Computed values

TiV₂ [I4/mmm, tetragonal] / r2SCAN meta-GGA / elongation of the equilibrium shape 1 / flatness of the equilibrium shape 1.03 / mean surface energy of the equilibrium shape 2.23 J/m² / formation energy of a 5 nm particle 0.251 eV per atom / sphericity of the equilibrium shape 0.96
TaPtTe5 [Cmcm] / r2SCAN+rVV10 / elongation of the equilibrium shape 1.02 / flatness of the equilibrium shape 3.703 / share of the equilibrium shape on its main form of face 58 % / mean surface energy of the equilibrium shape 0.37 J/m² / formation energy of a 5 nm particle -0.279 eV per atom / sphericity of the equilibrium shape 0.71
Nd₂TcN₃ [Immm, orthorhombic] / r2SCAN meta-GGA / elongation of the equilibrium shape 1.1 / flatness of the equilibrium shape 1.029 / share of the equilibrium shape on its main form of face 27 % / mean surface energy of the equilibrium shape 1.40 J/m²
potassium tetraperoxotantalate(V) [I4̄2m, tetragonal] / r2SCAN meta-GGA / elongation of the equilibrium shape 1 / flatness of the equilibrium shape 1.17 / share of the equilibrium shape on its main form of face 68 % / mean surface energy of the equilibrium shape 0.37 J/m² / formation energy of a 5 nm particle -1.528 eV per atom / sphericity of the equilibrium shape 0.92
Sc₄HfN₅ [Immm, orthorhombic] / r2SCAN meta-GGA / elongation of the equilibrium shape 1 / flatness of the equilibrium shape 1.004 / mean surface energy of the equilibrium shape 1.47 J/m² / formation energy of a 5 nm particle -2.030 eV per atom / sphericity of the equilibrium shape 0.81
CsPbIBr2 [P4/mbm] / r2SCAN+rVV10 / elongation of the equilibrium shape 1.03 / flatness of the equilibrium shape 1 / share of the equilibrium shape on its main form of face 38 % / mean surface energy of the equilibrium shape 0.22 J/m² / formation energy of a 5 nm particle -1.297 eV per atom / sphericity of the equilibrium shape 0.91
Sc₄CS₂ [Cmmm, orthorhombic] / r2SCAN+rVV10 / elongation of the equilibrium shape 1.14 / flatness of the equilibrium shape 1.037 / share of the equilibrium shape on its main form of face 65 % / mean surface energy of the equilibrium shape 1.06 J/m² / formation energy of a 5 nm particle -1.336 eV per atom / sphericity of the equilibrium shape 0.83
Sc₅As₂S [Pnma, orthorhombic] / r2SCAN meta-GGA / elongation of the equilibrium shape 1.09 / flatness of the equilibrium shape 1.09 / share of the equilibrium shape on its main form of face 41 % / mean surface energy of the equilibrium shape 1.14 J/m² / formation energy of a 5 nm particle -1.179 eV per atom / sphericity of the equilibrium shape 0.93
Hg5Te4S [R3m] / r2SCAN+rVV10 / elongation of the equilibrium shape 1.1 / flatness of the equilibrium shape 1 / share of the equilibrium shape on its main form of face 54 % / mean surface energy of the equilibrium shape 0.24 J/m² / formation energy of a 5 nm particle -0.078 eV per atom / sphericity of the equilibrium shape 0.90